Crystal; Space group; Method; Result
AgAu10Ga2; No. 69; r²SCAN; "electric field gradient (EFG) Vzz at silver nuclei 7.67 ×10²¹ V/m²; ηQ(Ag) 0.35; electric field gradient (EFG) Vzz at gallium nuclei 3.03 ×10²¹ V/m²; ηQ(Ga) 0.58; size of the Ga NMR quadrupolar coupling CQ 12.5 MHz; highest ν_NQR(Ga) 6.61 MHz"
RbKSiS3; No. 12; r2SCAN+rVV10; "electric field gradient (EFG) Vzz at rubidium nuclei 2.78 ×10²¹ V/m²; ηQ(Rb) 0.09; size of the Rb NMR quadrupolar coupling CQ 8.97 MHz; highest ν_NQR(Rb) 4.49 MHz; electric field gradient (EFG) Vzz at potassium nuclei 1.11 ×10²¹ V/m²; ηQ(K) 0.88"
YCuP2; P4/nmm; r²SCAN; "electric field gradient (EFG) Vzz at yttrium nuclei 1.18 ×10²¹ V/m²; ηQ(Y) 0.00; electric field gradient (EFG) Vzz at copper nuclei 0.97 ×10²¹ V/m²; ηQ(Cu) 0.00; size of the Cu NMR quadrupolar coupling CQ 5.15 MHz; highest ν_NQR(Cu) 2.57 MHz"
RbCd2GaO4; No. 121; r²SCAN; "electric field gradient (EFG) Vzz at rubidium nuclei 1.04 ×10²¹ V/m²; ηQ(Rb) 0.00; size of the Rb NMR quadrupolar coupling CQ 3.36 MHz; highest ν_NQR(Rb) 1.68 MHz; electric field gradient (EFG) Vzz at cadmium nuclei 15.8 ×10²¹ V/m²; ηQ(Cd) 0.00"
FeNi2Al3; No. 123; r²SCAN; "electric field gradient (EFG) Vzz at iron nuclei 2.67 ×10²¹ V/m²; ηQ(Fe) 0.00; electric field gradient (EFG) Vzz at nickel nuclei -0.24 ×10²¹ V/m²; ηQ(Ni) 0.00; size of the Ni NMR quadrupolar coupling CQ 0.930 MHz; highest ν_NQR(Ni) 0.465 MHz"
La5Sc2Mg; I4mm; r²SCAN; "electric field gradient (EFG) Vzz at scandium nuclei 0.88 ×10²¹ V/m²; ηQ(Sc) 0.15; size of the Sc NMR quadrupolar coupling CQ 4.66 MHz; highest ν_NQR(Sc) 0.996 MHz; electric field gradient (EFG) Vzz at magnesium nuclei -0.24 ×10²¹ V/m²; ηQ(Mg) 0.00"
ZrSnF6; No. 225; r²SCAN; "electric field gradient (EFG) Vzz at zirconium nuclei 0.00 ×10²¹ V/m²; electric field gradient (EFG) Vzz at tin nuclei 0.00 ×10²¹ V/m²; electric field gradient (EFG) Vzz at fluorine nuclei 5.48 ×10²¹ V/m²; ηQ(F) 0.00"
Na4ThW4O16; No. 88; r²SCAN; "electric field gradient (EFG) Vzz at sodium nuclei 1.01 ×10²¹ V/m²; ηQ(Na) 0.74; size of the Na NMR quadrupolar coupling CQ 2.54 MHz; highest ν_NQR(Na) 1.38 MHz; electric field gradient (EFG) Vzz at thorium nuclei -20.0 ×10²¹ V/m²; ηQ(Th) 0.00"
Ba4GeSI2; No. 10; r2SCAN+rVV10; "electric field gradient (EFG) Vzz at germanium nuclei 3.09 ×10²¹ V/m²; ηQ(Ge) 0.26; size of the Ge NMR quadrupolar coupling CQ 14.6 MHz; highest ν_NQR(Ge) 2.42 MHz; electric field gradient (EFG) Vzz at sulfur nuclei -1.47 ×10²¹ V/m²; ηQ(S) 0.34"
Hf2TaAlB8; P6/mmm; r²SCAN; "electric field gradient (EFG) Vzz at hafnium nuclei 11.8 ×10²¹ V/m²; ηQ(Hf) 0.00; size of the Hf NMR quadrupolar coupling CQ 963 MHz; highest ν_NQR(Hf) 206 MHz; electric field gradient (EFG) Vzz at tantalum nuclei 4.62 ×10²¹ V/m²; ηQ(Ta) 0.00"
KMgAuTe2; Cmme; r2SCAN+rVV10; "electric field gradient (EFG) Vzz at potassium nuclei -0.21 ×10²¹ V/m²; ηQ(K) 0.61; size of the K NMR quadrupolar coupling CQ 0.313 MHz; highest ν_NQR(K) 0.166 MHz; electric field gradient (EFG) Vzz at magnesium nuclei 1.11 ×10²¹ V/m²; ηQ(Mg) 0.39"
SrIrTeO6; No. 149; r²SCAN; "electric field gradient (EFG) Vzz at oxygen nuclei -11.8 ×10²¹ V/m²; ηQ(O) 0.76; size of the O NMR quadrupolar coupling CQ 7.29 MHz; highest ν_NQR(O) 2.01 MHz"
AgSnNb2S4; No. 164; r²SCAN; "electric field gradient (EFG) Vzz at silver nuclei -18.9 ×10²¹ V/m²; ηQ(Ag) 0.00; electric field gradient (EFG) Vzz at tin nuclei 14.2 ×10²¹ V/m²; ηQ(Sn) 0.00; electric field gradient (EFG) Vzz at niobium nuclei -4.71 ×10²¹ V/m²; ηQ(Nb) 0.00"
Ba2BiIrO6; P-1; r²SCAN; "electric field gradient (EFG) Vzz at barium nuclei -1.50 ×10²¹ V/m²; ηQ(Ba) 0.45; size of the Ba NMR quadrupolar coupling CQ 8.55 MHz; highest ν_NQR(Ba) 4.42 MHz; electric field gradient (EFG) Vzz at bismuth nuclei 2.49 ×10²¹ V/m²"
Ta3W2Ru; No. 123; r²SCAN; "electric field gradient (EFG) Vzz at tungsten nuclei 9.35 ×10²¹ V/m²; ηQ(W) 0.00; electric field gradient (EFG) Vzz at ruthenium nuclei -5.85 ×10²¹ V/m²; ηQ(Ru) 0.00; size of the Ru NMR quadrupolar coupling CQ 65.1 MHz; highest ν_NQR(Ru) 19.5 MHz"
K2PbUBr8; No. 10; r2SCAN+U; "electric field gradient (EFG) Vzz at potassium nuclei 1.52 ×10²¹ V/m²; ηQ(K) 0.56; size of the K NMR quadrupolar coupling CQ 2.21 MHz; highest ν_NQR(K) 1.16 MHz; electric field gradient (EFG) Vzz at lead nuclei -38.1 ×10²¹ V/m²; ηQ(Pb) 0.23"
LaRhBr; No. 166; r2SCAN+rVV10; "electric field gradient (EFG) Vzz at lanthanum nuclei -4.92 ×10²¹ V/m²; ηQ(La) 0.00; size of the La NMR quadrupolar coupling CQ 24.5 MHz; highest ν_NQR(La) 5.25 MHz; ηQ(Rh) 0.00"
TlPdSe; No. 12; r2SCAN+rVV10; "electric field gradient (EFG) Vzz at thallium nuclei -18.5 ×10²¹ V/m²; ηQ(Tl) 0.35; electric field gradient (EFG) Vzz at selenium nuclei -7.29 ×10²¹ V/m²; ηQ(Se) 0.29"
K4MnRu4(CO3)8·8H2O; No. 2; r2SCAN+U+rVV10; "electric field gradient (EFG) Vzz at manganese nuclei -2.38 ×10²¹ V/m²; ηQ(Mn) 0.63; size of the Mn NMR quadrupolar coupling CQ 19.0 MHz; highest ν_NQR(Mn) 5.34 MHz"
ZnIn2S4; No. 10; r2SCAN+rVV10; "electric field gradient (EFG) Vzz at zinc nuclei -1.97 ×10²¹ V/m²; ηQ(Zn) 0.26; size of the Zn NMR quadrupolar coupling CQ 5.81 MHz; highest ν_NQR(Zn) 1.72 MHz"
Ag2Sc2NpS6; No. 12; r²SCAN; "electric field gradient (EFG) Vzz at silver nuclei -9.65 ×10²¹ V/m²; ηQ(Ag) 0.51; electric field gradient (EFG) Vzz at scandium nuclei 1.02 ×10²¹ V/m²; ηQ(Sc) 0.34; size of the Sc NMR quadrupolar coupling CQ 5.41 MHz; highest ν_NQR(Sc) 1.15 MHz"
ScZr2NiCu2Al3; No. 38; r²SCAN; "electric field gradient (EFG) Vzz at scandium nuclei -2.51 ×10²¹ V/m²; ηQ(Sc) 0.20; size of the Sc NMR quadrupolar coupling CQ 13.3 MHz; highest ν_NQR(Sc) 2.85 MHz; electric field gradient (EFG) Vzz at zirconium nuclei -5.41 ×10²¹ V/m²; ηQ(Zr) 0.60"
Zr3Ni2Si4; No. 12; r²SCAN; "electric field gradient (EFG) Vzz at nickel nuclei 2.15 ×10²¹ V/m²; ηQ(Ni) 0.44; size of the Ni NMR quadrupolar coupling CQ 8.41 MHz; highest ν_NQR(Ni) 4.34 MHz"
Cu2ZnSiSe4; No. 121; r²SCAN; "electric field gradient (EFG) Vzz at copper nuclei -1.57 ×10²¹ V/m²; ηQ(Cu) 0.00; size of the Cu NMR quadrupolar coupling CQ 8.34 MHz; highest ν_NQR(Cu) 4.17 MHz; electric field gradient (EFG) Vzz at zinc nuclei 2.58 ×10²¹ V/m²; ηQ(Zn) 0.00"
CdGaCl5; C2/c; r2SCAN+rVV10; "electric field gradient (EFG) Vzz at cadmium nuclei -10.9 ×10²¹ V/m²; ηQ(Cd) 0.49; electric field gradient (EFG) Vzz at gallium nuclei 1.43 ×10²¹ V/m²; ηQ(Ga) 0.79; size of the Ga NMR quadrupolar coupling CQ 5.93 MHz; highest ν_NQR(Ga) 3.26 MHz"
CaScAu4; No. 123; r²SCAN; "electric field gradient (EFG) Vzz at calcium nuclei 0.27 ×10²¹ V/m²; ηQ(Ca) 0.00; size of the Ca NMR quadrupolar coupling CQ 0.266 MHz; highest ν_NQR(Ca) 0.057 MHz; electric field gradient (EFG) Vzz at scandium nuclei -0.52 ×10²¹ V/m²; ηQ(Sc) 0.00"
K2CaSnSe4; No. 121; r2SCAN+rVV10; "electric field gradient (EFG) Vzz at potassium nuclei -1.66 ×10²¹ V/m²; ηQ(K) 0.64; size of the K NMR quadrupolar coupling CQ 2.41 MHz; highest ν_NQR(K) 1.29 MHz; electric field gradient (EFG) Vzz at calcium nuclei -2.70 ×10²¹ V/m²; ηQ(Ca) 0.00"
ScTi2GaC; P4/mmm; r²SCAN; "electric field gradient (EFG) Vzz at carbon nuclei 0.64 ×10²¹ V/m²; ηQ(C) 0.00"
Sr2Ni(SeO3)2Cl2; No. 14; r2SCAN+U; "electric field gradient (EFG) Vzz at strontium nuclei -5.40 ×10²¹ V/m²; ηQ(Sr) 0.79; size of the Sr NMR quadrupolar coupling CQ 39.8 MHz; highest ν_NQR(Sr) 6.29 MHz; electric field gradient (EFG) Vzz at nickel nuclei 4.24 ×10²¹ V/m²; ηQ(Ni) 0.09"
TbRu2Si2; No. 139; r²SCAN; "electric field gradient (EFG) Vzz at ruthenium nuclei 6.10 ×10²¹ V/m²; ηQ(Ru) 0.00; size of the Ru NMR quadrupolar coupling CQ 67.9 MHz; highest ν_NQR(Ru) 20.4 MHz; electric field gradient (EFG) Vzz at silicon nuclei 2.30 ×10²¹ V/m²; ηQ(Si) 0.00"
ScCrCl6; No. 5; r2SCAN+U+rVV10; "electric field gradient (EFG) Vzz at scandium nuclei 0.71 ×10²¹ V/m²; ηQ(Sc) 0.29; size of the Sc NMR quadrupolar coupling CQ 3.80 MHz; highest ν_NQR(Sc) 0.808 MHz; electric field gradient (EFG) Vzz at chromium nuclei -0.28 ×10²¹ V/m²; ηQ(Cr) 0.52"
Li2FeIn(P2O7)2; No. 1; r2SCAN+U; "electric field gradient (EFG) Vzz at iron nuclei 1.47 ×10²¹ V/m²; ηQ(Fe) 0.59; electric field gradient (EFG) Vzz at indium nuclei 3.26 ×10²¹ V/m²; ηQ(In) 0.90; size of the In NMR quadrupolar coupling CQ 60.9 MHz; highest ν_NQR(In) 9.45 MHz"